According to r²SCAN, the silver mercury aluminum telluride AgHg2AlTe4 (I-4) (carriers: holes, per-atom: 0.1) has a r2SCAN-calculated critical temperature for superconductivity at a hole doping level of 0.1 per atom of 0.6 K, an anisotropic T_c at a doping of 0.1 holes per atom (r2SCAN) of 0.6 K, an electron-phonon coupling strength calculated with r2SCAN at a hole concentration of 0.1 per atom of 0.49 and an ω_log (r2SCAN, 0.1 holes/atom) of 5.4 meV.